DFT results

Crystal & Space group & System & Method & Result \\
\hline
GdH2Br & R-3m & - & r2SCAN+rVV10 & convex hull distance ΔE$_{hull}$ 0.0 meV atom⁻¹; cohesion energy 3.85 eV per atom; crystal density 6.19 g/cm^3 \\
LaY3Sc4O12 & Pm & - & DFT-r2SCAN & ε$_{∞}$ 4.42; ionic dielectric constant ε$_{ion}$ 22.9; refraction index 2.10; optical anisotropy Δn 0.053; sub-bandgap reflectance 0.126; electronic part of the polarisability (α$_{el}$) 31.9 Å³ per formula unit \\
ZrAgGa2 & P4/mmm & at 1.5 GPa & SG4 & frequency of the lowest Γ-point optical mode (negative values denote imaginary frequencies) 100.5 cm-1 \\
ordered Ga$_{0.25}$In$_{0.25}$Al$_{0.5}$N & C2/m, No. 12 & uniaxially strained by -0.75% along [001] & DFT-HSE06 & volume 9.6 Å3/atom \\